DFT results

compound, symmetry, system, experimental value, functional, result
CsAgPdF4, I-4m2, -, -, HSE06 hybrid DFT, computed least direct gap 3.15 eV
lithium zirconium nitride, P-3m1, -, -, DFT (PBE), density 4.32 g/cm³; cohesive energy 5.13 eV/atom
RbBiO2, Ima2, -, -, HSE06 hybrid DFT, computed band gap 2.68 eV
GaB2As2Sb, I-4m2, -, -, DFT-LDA, bulk modulus 105 GPa
rubidium silver bromide (Rb3AgBr4), Pm-3m, -, -, DFT (PBE), elastic Debye temperature 133.8 K
MgZn2Te3, P3m1, on the lattice of MgCd2Te3, -, DFT-LDA, mean electron mass 0.07 electron masses
α-tin, Fd-3m, +1.6% isotropic strain within the (110) plane, "unstrained Sn (α, Fd-3m): band gap 0.0 eV (300 K)", DFT (PBEsol), computed band gap 0.00 eV
cesium scandium selenide (CsScSe2), P6_3/mmc, -, -, r²SCAN+rVV10, density 4.86 g/cm³; energy above competing phases -32 meV/atom; cohesive energy 4.47 eV/atom